Within DFT-r2SCAN, hexagonal HfB2 (at a pressure of 5 GPa) is found to have a ρ_0λ along c of 23.02 10⁻¹⁶ Ω m².